Calculated properties

Crystal & Symmetry & Case & Functional & Result \\
\hline
Cd$_{2}$OS & Pnma, No. 62 & - & r2SCAN meta-GGA & mean Bader charge (Cd) 1.10 e; mean Bader charge (O) -1.21 e; mean Bader charge (S) -0.99 e \\
ZrPt4S7Se3 & P3m1 & -0.8% biaxial strain in the (0001) plane & rev-vdW-DF2 & volume 19.5 Å³ per atom \\
Br$_{6}$CuKTe & C2, No. 5 & - & r2SCAN+rVV10 shifted to the HSE06 gap & theoretical onset above band gap 0.03 eV; onset of direct absorption at 10 per μm 2.39 eV; direct absorption at 589 nm 0.00 per μm; efficiency of an ideal solar cell 0.5 μm thick by direct absorption 16.7 % \\
SeTe$_{2}$Zn$_{3}$ (0 1 0) & Cc, No. 9 & 18.8 Å thick & DFT (PBEsol) & surface energy 0.37 J/m² \\